{"compound": "hexagonal InMoN2", "space_group": "P-6m2", "method": "r2SCAN", "formation energy [eV/atom]": -0.2}